At the HSE06 level, the Ta_Sn-Ga_Sn associate in rutile SnO₂ (remark: shallow levels aren't counted) shows a highest stable charge state of 1 e and a lowest charge at which the defect is stable of 0 e. At the HSE06 level, the Si_Ge-F_O associate in hexagonal GeO₂ (remark: shallow levels aren't counted) shows a highest stable charge state of 1 e. At the HSE06 level, the S_N-Mg_B associate in BN [F-43m, #216] (remark: shallow levels aren't counted) shows a highest stable charge state of 1 e and a lowest charge at which the defect is stable of 0 e. According to HSE06, Clᵢ in diamond cubic Si [Fd-3m, #227] (remark: shallow levels aren't counted) has a highest stable charge state of 1 e and a lowest charge at which the defect is stable of 0 e.